At the vdW-DF3-opt1 level, GaAl$_3$As$_3$Sb (space group #156) (remark: doubtful: the gap is so narrow that the bands may be crossed or inverted) shows a computed min. direct gap of 0.079 eV.
According to DFT-HSE06, barium zincate (BaZnO$_2$) (space group #63) has a computed min. direct gap of 3.880 eV.
At the mTASK level, Mg2CdZn3Te6 (space group P3m1) (+1.6% biaxial strain in the (0001) plane) shows a computed min. direct gap of 2.447 eV.
According to QSGW, ramsdellite titania (space group #62) ((100) in-plane biaxial strain of +2%) has a computed min. direct gap of 5.195 eV. In the lab, unstrained TiO2 (anatase, I41/amd) shows a smallest direct gap of 3.5 eV.